Simulation summary

Calculations on CrNp2S6 (P21/c) with DFT-r2SCAN yield a total DOS at the Fermi energy calculated with SOC of 0.27 per eV per atom.
With DFT-r2SCAN, we obtain for Ca3(SeO4)(TeO3)2 (P21) (evaluated at temperature T = 300 K) a median v_g (heat carriers, lowest-κ direction) of 1.3 km s⁻¹ and a median relaxation time τ of the heat carriers in the most thermally resistive direction of 3.2 ps.
With r2SCAN+rVV10, we obtain for Pm-3m CuAu3(110)/Pnma YScO3(001) (remark: this method failed a lab check: work of separation) a work of separation per unit area of 1.62 J/m².
Calculations on LaMnO4 (P21/c) (evaluated at temperature T = 600 K) with r2SCAN+U yield a frequency at which the normalised accumulated lattice thermal conductivity for 100 nm crystallites reaches 50% of 55 cm-1 and a frequency at which the normalised accumulated lattice thermal conductivity for 100 nm crystallites reaches 90% of 316 cm-1.
Calculations on PbBe2(PO4)2 (P21/c) with DFT-r2SCAN yield a bulk modulus B of 66.2 GPa.
With r2SCAN shifted to the HSE06 gap, we obtain for KHAs2O6 (P21/c) a direct absorption edge (α = 1 μm⁻¹) of 5.61 eV, a calculated optical absorption onset relative to E_g of 0.48 eV, a direct absorption edge (α = 10 μm⁻¹) of 6.34 eV, an α_direct at λ = 589 nm of 0.00 per μm and an ideal solar cell efficiency for a 0.5 μm thick absorber with direct absorption only of 0.0 %.
Calculations on NiCo2(AsO4)2 (P21/c) with Boltzmann equation in the hybrid HSE06 (remark: without scattering by spins) yield a κ_L anisotropy (max/min) at room temperature from the HSE06 phonon BTE of 1.70, a lattice thermal conductivity along the least conductive direction at room temperature (BTE, HSE06) of 3.10 W m-1 K-1 and a κ_l,avg (HSE06, T = 300 K) of 4.2 W m-1 K-1.
With r2SCAN+D4+SOC, we obtain for a (110)-oriented Fr5HF4 surface (I4/m) (13.7 Å slab) a surface electron affinity (EA) of 0.45 eV.
With r2SCAN+rVV10, we obtain for Cs2RbGe2Cl7 (C2/m) a hole effective mass along the a axis of 0.25 m_0, a m_h* along b of 0.26 m_0 and a m_h* (⊥ ab plane) of 14 m_0.
Calculations on NaAgF4 (I4/mcm) (evaluated at temperature T = 300 K) with DFT-r2SCAN yield a frequency at which the normalised accumulated lattice thermal conductivity for 100 nm crystallites reaches 50% of 56 cm-1 and a frequency at which the normalised accumulated lattice thermal conductivity for 100 nm crystallites reaches 90% of 193 cm-1.
Calculations on a (110)-oriented YV2Al20 surface (Fd-3m) (terminated by 5 Al over 2 Al) with DFT-r2SCAN yield an E_vac − E_F of 4.09 eV.
Calculations on LaY3Rh3PtSbTe3 (R3m) (temperature: 300) with Boltzmann equation in r2SCAN+rVV10 yield an average κ_L at room temperature (BTE, r2SCAN) of 1.83 W m-1 K-1, a smallest eigenvalue of the κ_L tensor at room temperature (r2SCAN-BTE) of 1.80 W m-1 K-1, a lattice thermal conductivity anisotropy ratio κ_max/κ_min at room temperature (BTE, r2SCAN) of 1.05, a mean relative spectral width of the phonon modes at room temperature from Boltzmann transport theory at the r²SCAN level of 1.50 % and an off-diagonal share of the lattice thermal conductivity at room temperature from r2SCAN Boltzmann transport of 8.19 %.
With r2SCAN+rVV10, we obtain for glassy Si0.5Al0.33Y0.17O1.065N0.457 (remark: a learned potential made the glass) a ρ of 3.337 g/cm³, a Young's modulus of 139 GPa, a mean cation coordination number of 4.55, a bond length (mean) of 1.896 Å and a formation energy E_f of -2.60 eV/atom.
Calculations on CdAl4As4S (R3m) with DFT-PBEsol yield a harmonic mean of the directional hole effective masses of 0.276 m_0, a Hill shear modulus of 34.26 GPa, an isotropic Young's modulus in the Voigt–Reuss–Hill (VRH) scheme of 88.36 GPa, an elastic stiffness c11 of 122.2 GPa and an elastic stiffness c12 of 45.93 GPa.
Calculations on Zr3NbCN2 (Imm2) with DFT-r2SCAN yield a density of states N(E) averaged over approximately E_F ± 0.2 eV of 0.437 states/eV per atom.
Calculations on Pd5Pt3 (I-4m2) with r2SCAN with spin–orbit coupling yield a spin-only saturation magnetization μ₀M_s of 0.32 T.
With DFT-r2SCAN, we obtain for Na2CuPd2O6 (C2/m) a nearest-neighbour bond length d(Cu–O) of 1.94 Å, a nearest-neighbour bond length d(Pd–O) of 2.00 Å and a nearest-neighbour bond length d(Na–O) of 2.36 Å.
With DD-RSH-CAM, we obtain for substitutional nitrogen on the oxygen site (NO) in RbZn(HSeO3)2Cl (P2/c) (4g (0.25, 0.45, 0.12)) a transition level ε(+1/0) measured from the VBM of 2.28 eV, a transition level ε(+1/0) measured down from the CBM of 5.77 eV, a transition level ε(0/-1) measured from the VBM of 2.99 eV and a transition level ε(0/-1) measured down from the CBM of 5.05 eV.
Calculations on CaAgP (P21/m) with r2SCAN shifted to the HSE06 gap yield a refractive index n along [010] at λ = 589 nm of 3.36, a n(589 nm) at 23° from the a axis of 4.02 and a n at 589 nm along the indicatrix axis 23° from the crystallographic c axis of 4.20.
Calculations on ScV6Sn6 (P6/mmm) with DFT-r2SCAN yield a Sc 3d partial density of states at the Fermi level per eV per Sc atom of 0.25, a V 3d partial density of states at the Fermi level per eV per V atom of 0.48, a Sn 5s partial density of states at the Fermi level per eV per Sn atom of 0.011 and a Sn 5p partial density of states at the Fermi level per eV per Sn atom of 0.098.
With DFT-HSE06, we obtain for montroseite VO(OH) a calculated band gap of 2.43 eV.
With DFT-PBEsol, we obtain for Sr2CaSnTe2Se2 (P2/m) a harmonic mean of the directional hole effective masses of 0.674 m_0, a Hill shear modulus of 24.95 GPa, an isotropic Young's modulus in the Voigt–Reuss–Hill (VRH) scheme of 62.73 GPa, a Γ-point frequency of the computational cell's topmost phonon branch of 211.8 cm-1, a ΔE_mix vs. P2/m Sr2CaSnTe4 and P2/m Sr2CaSnSe4 of 46.10 meV per atom and an isotropic Poisson ratio (VRH) of 0.257.
Calculations on KAuTe2 (P4/mbm) with TASK yield a harmonic mean of the directional hole effective masses of 1.149 m_0.
With HSE06 with spin–orbit coupling, we obtain for Ba5Sn3 (I4/mcm) an intrinsic Seebeck coefficient along the a axis at room temperature of 79 uV/K, an intrinsic Seebeck coefficient along the a axis at 600 K of 73 uV/K, an intrinsic Seebeck coefficient along the a axis at 900 K of 57 uV/K, an undoped thermopower at 600 K with ∇T along c of -115 uV/K and an undoped thermopower at 900 K with ∇T along c of -137 uV/K.
Calculations on substitutional chlorine on the oxygen site (ClO) in glassy Nb28.57O71.43 (at.%) (site-averaged, E_F at the VBM, chemical potentials referenced to molecular Cl2 and O2) with DFT-HSE06 (remark: this method failed its lab check; a learned potential made the glass) yield a formation energy E^f[X^q] at q = +1 of -0.89 eV, a formation energy E^f[X^q] at q = 0 of 2.84 eV and a formation energy E^f[X^q] at q = -1 of 6.64 eV.
Calculations on TaNbS4 (P-6m2) with r2SCAN+rVV10 yield a size of the Nb NMR quadrupolar coupling C_Q of 59.2 MHz and a highest Nb NQR frequency of 9.86 MHz.
With DFT-HSE06, we obtain for InAl3Sb2P2 (P3m1) (+1.5% strain along the [1-100] axis, no transverse cell relaxation) a frequency of the lowest Γ-point optical mode (negative values denote imaginary frequencies) of 43.44 cm-1.
With DFT-r2SCAN, we obtain for CuCrSnSe4 (Imma) a m_e*[001] of 0.44 m_0, a conduction-band effective mass along b of 0.57 m_0 and an electron effective mass along the a axis of 0.60 m_0.
Calculations on K3OsS4 (I4/mmm) with DFT-PBEsol yield a total magnetic moment per atom of 0.08 Bohr magnetons per atom.
Calculations on C on Si's site next to interstitial H in zinc-blende SiGe (F-43m) (an ordered alloy) with DFT-HSE06 (remark: C_Si–H_i(-1) can rearrange into a lower defect; C_Si–H_i can rearrange into a lower defect) yield a transition level ε(0/-1) measured from the VBM of 0.85 eV and a transition level ε(0/-1) measured down from the CBM of 0.24 eV.
Calculations on CrCoNi3 (Cm) with DFT-r2SCAN yield a mass density of 8.713 g/cm³, an average nearest-neighbor distance ⟨d_NN⟩ of 2.438 Å, a lattice parameter a of 7.794 Å, a b of 3.557 Å, a c lattice constant of 5.506 Å and a conventional-cell β of 134.2 °.
With DFT-r2SCAN, we obtain for La3ONSe2 (C2/m) a Froehlich coupling parameter of the electron polaron of 2.30, a binding energy of the electron polaron of 85 meV, a polaron mass for electrons of 1.5 m_0, a Fröhlich α (holes) of 2.92, a hole polaron stabilization energy of 111 meV and a h⁺ polaron eff. mass of 3.1 m_0.